Calculated properties

Task: estimate the r²SCAN result for orthorhombic Cs<sub>3</sub>CaF<sub>5</sub> (space group Immm).
Answer: total spin moment 0.00 μB/formula unit

Q: What does SOGGA give for rhombohedral MnPtTe (space group R3m)?
A: The total spin moment is 0.00 μB/formula unit.